crystal, symmetry, case, theory, remark, result
NiAuBi2, #164, "(10-10) facet, outermost layer Bi, subsurface NiAu", r2SCAN, -, surface formation energy 0.57 J m-2
Ir4Co, I4/m, -, PBEsol+DMFT, -, maximum long-time d-shell magnetic moment in the paramagnetic phase 0.581 μB; largest unscreened (instantaneous) d-shell local moment 1.598 μB; quasiparticle mass renormalization 1.338
Ba2SnTe2F2, P-4m2, -, r2SCAN+rVV10, -, mh* (ab plane) 0.70 mₑ; c-axis hole effective mass 7.7 mₑ
clinopyroxene MgGeO3, C2/c, "Li on Mg's site, site 4e at 0 0.73 0.25", r2SCAN with HSE06 band edges, further charges may be stable, unpaired-spin count for q = 0 1; unpaired-spin count for q = -1 0.00